First-principles data

AcOsAl4Si2 (P4/mmm) was studied in r2SCAN, where its ε_1 at 633 nm equals 6.6 and its imaginary part of the dielectric function at 633 nm equals 18.